DFT results

Crystal, Symmetry, System, Theory, Result
Ti6RhPd, Pm-3, -, PBEsol, volume 15 Å³/atom
SrAgBiSe₃, No. 11, -, r2SCAN+rVV10, electron DOS effective mass 0.70 m_e; effective density of states in the conduction band at 300 K 1.5e+19 cm^-3; gap to the next-higher conduction band 0.53 eV; mh 1.1 m_e; mh* (DOS) 3.1 m_e; NV (300 K) 1.4e+20 cm^-3
tetragonal PbTiO₃(100)/cuprite Cu₂O(110) interface, -, -, r2SCAN+rVV10 with HSE06 band edges, valence band offset of PbTiO₃ with respect to Cu₂O -1.27 eV; conduction band offset of PbTiO₃ with respect to Cu₂O -0.37 eV
GeBSe₄, No. 88, -, r2SCAN+rVV10, hyperbolic bandwidth 0.77 eV; avg. Im ε_inter for λ from 800 to 2500 nm 0.89
OsO3, Fd-3m, -, r2SCAN, volumetric mass density 6.18 g/cc; cohesive energy per atom 5.12 eV atom⁻¹; electronic DOS g(EF) 0.357 per eV per atom
Ti₂Co₄GaGe, No. 166, -, r2SCAN, total magnetic moment per atom 0.4 μB/atom
LaRh₆Ge₃Si, No. 187, -, r2SCAN, 4s-projected electron count per Ge site in the occupied bands 1.3; EF-referenced center of mass of the occupied Ge 4s partial DOS -9.28 eV; 4p-projected electron count per Ge site in the occupied bands 2.7; EF-referenced center of mass of the occupied Ge 4p partial DOS -3.93 eV; 3p-projected electron count per Si site in the occupied bands 2.6; EF-referenced center of mass of the occupied Si 3p partial DOS -4.63 eV
Co₅Ni₇(201) slab, No. 65, -, r2SCAN, γ_surf 2.2 J/m^2
C₅H₅Ag₂Cl₂NS, No. 14, -, r2SCAN+rVV10, ratio of bulk modulus to shear modulus 2.76; compressional wave velocity 3.28 km/s; transverse speed of sound 1.62 km/s; average acoustic velocity 1.82 km/s; Debye temperature 231 K; lower limit of lattice thermal conductivity 0.66 W/m·K
Tl₃MnCl₇, No. 127, -, r2SCAN+U+rVV10, total magnetic moment per atom 0.3 μB/atom
ScAu₃Zn₂, No. 164, -, r2SCAN, average Bader volume per Sc atom 10.3 Å³; average Bader volume per Au atom 22.1 Å³; average Bader volume per Zn atom 12.4 Å³
Cu₃Zn₅, No. 65, -, r2SCAN, interband imaginary permittivity ε″ at 0.5 eV 17; interband imaginary permittivity ε″ at 0.75 eV 3.7; interband imaginary permittivity ε″ at 1 eV 1.5; interband imaginary permittivity ε″ at 1.25 eV 0.89; interband imaginary permittivity ε″ at 1.5 eV 0.69; interband imaginary permittivity ε″ at 2 eV 6.9
NbNi₂Zn, No. 123, -, r2SCAN, average Bader volume per Nb atom 13.8 Å³; average Bader volume per Ni atom 13.0 Å³; average Bader volume per Zn atom 11.4 Å³
CuSn₂As₃, No. 9, -, "r2SCAN, harmonic", single-axis r.m.s. atomic displacement √⟨u²⟩ of Sn at T = 298 K (r2SCAN meta-GGA) 0.1028 Å
BaGe₄O₉ (barium tetragermanate), No. 150, "germanium vacancy (V_Ge), 6g position, fractional coordinates 0.15, 0.66, 0.59, growth environment where the defect forms most readily", r2SCAN with HSE06 band edges, ΔEf(q = +3) with the Fermi energy at the VBM -0.15 eV; ΔEf(q = +1) with the Fermi energy at the VBM 3.20 eV; ΔEf(q = 0) with the Fermi energy at the VBM 5.43 eV; ΔEf(q = -1) with the Fermi energy at the VBM 8.82 eV; ΔEf(q = -2) with the Fermi energy at the VBM 11.36 eV
Y5Sn3Se, P63/mcm, -, r2SCAN, DOS at EF 0.52 per eV per atom
Cu8AuSe6, R-3, -, r2SCAN, calculated energy gap 0.0 eV
Sc₃CNS, No. 164, -, r2SCAN, elastic shear modulus 96.1 GPa; elastic modulus (E) 237 GPa; Poisson's ratio (μ) 0.23; volumetric mass density 3.84 g/cc; modulus of hydrostatic compression 148 GPa
NiFe(PO₄)₂, No. 11, -, r2SCAN+U, principal EFG component Vzz at the Ni site 1.63 ×10²¹ V/m²; asymmetry parameter of the electric field gradient at Ni 0.72; magnitude of the Ni quadrupole coupling constant 6.37 MHz; highest-frequency Ni NQR line 3.45 MHz; principal EFG component Vzz at the Fe site 5.91 ×10²¹ V/m²; asymmetry parameter of the electric field gradient at Fe 0.66
Fm-3m PtSn2(111) on R-3m RbErO2(10-14), -, -, r2SCAN+rVV10, shortest film–substrate distance 2.15 Å; interfacial dipole energy 2.52 eV
Cs₂RbHfOF₅, No. 107, -, r2SCAN, "calculated smallest direct band-gap energy Eg,dir 5.22 eV; calculated electronic band gap Eg with SOC included 5.19 eV"
KNiRuBr6, P312, -, r2SCAN+U+rVV10, total magnetic moment per atom 0.0 μB/atom
beta-silicon nitride, -, "substitutional carbon impurity at the nitrogen site (C_N), 2c site (1/3, 2/3, 0.25)", r2SCAN with HSE06 band edges, number of unpaired electrons per defect of charge +1 0.00; number of unpaired electrons per defect of charge 0 1; number of unpaired electrons per defect of charge -1 0.00
NaZnPO₄ (sodium zinc phosphate), No. 14, zinc vacancy (V_Zn), r2SCAN with HSE06 band edges, free-to-bound emission linewidth at 300 K (electron capture in charge state -1) 0.80 eV